First-principles data

| formula | symmetry | theory | remark | result |
|---|---|---|---|---|
| Pb5SSe2Te2 | I4mm | TM | - | unit cell volume (20 atoms) 609.9 Å³ |
| TlYTe2 | R-3m | DFT (LDA) | - | unit cell volume (hexagonal axes) 379.9 Å³; number of atoms in the cell 12; volume per atom 31.66 Å³ |
| Sr2TiNbO6 | Fm-3m | MACE-MPA-0 (machine-learned potential) | - | volume of the conventional unit cell 518.1 Å³; number of atoms in the cell 40; volume per atom 12.95 Å³ |
| Al3B2Sb5 | I-4m2 | DFT-PBEsol | - | volume of the unit cell (20 atoms) 487.6 Å³; volume per atom 24.38 Å³ |
| gallium oxide | R3m | DFT (LDA) | - | unit cell volume (hexagonal axes, 15 atoms) 151.6 Å³ |
| Ni6NaO12 | P-31m | DFT-r2SCAN | - | unit cell volume (Z = 1) 214.5 Å³ |
| Ca2IrB | R3m | r2SCAN+rVV10 | - | unit cell volume (hexagonal axes, Z = 3) 268.0 Å³; volume per atom 22.33 Å³ |
| γ-titanium aluminide | - | optB86b-vdW | - | cell volume V (2 atoms) 31.98 Å³ |
| GaY4S3 | Pm-3m | DFT-r2SCAN | - | cell volume V 178.2 Å³; number of formula units Z 1 |
| AlAgP2SeS5 | P1 | PET-MAD-S 1.6+D3(BJ) (machine-learned potential) | - | unit cell volume 206.2 Å³; number of formula units Z 1; volume per atom 20.62 Å³ |
| Ni3WTi4 | P4/mmm | SevenNet-l3i5 (machine-learned potential) | doubtful: it relaxed to a cell whose proportions differ from the given one's by over 8% | volume of the unit cell (Z = 1) 113.6 Å³ |
| silver tantalate | C2/m | DFT-r2SCAN | - | unit-cell volume (Z = 8) 572.1 Å³ |
| Cd2SSe | P3m1 | DFT-r2SCAN | - | conventional cell volume (4 atoms) 108.8 Å³ |
| CaAgMgSi2 | I-4m2 | DFT-HSE06 | - | unit-cell volume (10 atoms) 199.6 Å³; volume per atom 19.96 Å³ |
| AlInZnO4 | Imma | DFT-PBEsol | - | cell volume 310.0 Å³; number of atoms in the cell 28 |
| LiCaAs | P-6m2 | DFT-r2SCAN | - | unit cell volume (Z = 1) 64.34 Å³ |